First-principles data

compound, space group, case, functional, remark, formation energy in the 0 charge state with the Fermi level at the valence band maximum [eV], formation energy in the -1 charge state with the Fermi level at the valence band maximum [eV]
Ti₂Ni₂GaSb, No. 122, "carbon replacing antimony, at the chemical potential limit most favorable to the defect", r²SCAN with HSE06 band edges, further charges may be stable, 5.03, 5.19